r²SCAN run on HfMgPd2 (Cmmm, orthorhombic) finished: average DOS within approximately ±0.2 eV of the Fermi level = 0.493 states/eV per atom
PBEsol run on (100) Ca4NSb2 surface (I4/mmm, tetragonal), 11.8 Å film finished: average DOS within approximately ±0.2 eV of the Fermi level = 0.554 states/eV per atom